Calculated properties

crystal, space group, method, result
Ti4MoAu3, P4/mmm, r2SCAN, cell volume (Z = 1) 134.4 Å³
NaLi5Sb2, #123, r2SCAN, volume of the conventional unit cell (8 atoms) 149.3 Å³